Computed values

Calculations on tetragonal calcium fluoroberyllate (CaBeF4) (I41/a) with DD-r2SCANH yield a theoretical band-gap energy of 14.17 eV.
With r2SCAN, we obtain for LuAuGe (P63mc) (+1.5% biaxial strain in the (0001) plane) a theoretical band-gap energy of 0.00 eV.
Calculations on InCl (R3) with r2SCAN+rVV10 yield a theoretical band-gap energy of 1.65 eV.
With PBEsol, we obtain for a 2D form of molybdenum ditelluride (MoTe2) a theoretical band-gap energy of 1.09 eV.
Calculations on monoclinic LiTlCdO3 (C2/m) with HSE06 yield a theoretical band-gap energy of 1.43 eV.
Calculations on tetragonal TiVNiAl7 (I4/mmm) with r2SCAN yield a theoretical band-gap energy of 0.00 eV.
With HSE06@PBE, we obtain for sphalerite (zinc sulfide) (+3% biaxial strain in the (001) plane, other dimensions held) a theoretical band-gap energy of 3.02 eV. Experimentally, unstrained ZnS (sphalerite, F-43m) has a band gap of 3.54 eV (298 K).
With PBE, we obtain for hexagonal Cs6BiSb (P-6) a theoretical band-gap energy of 0.00 eV.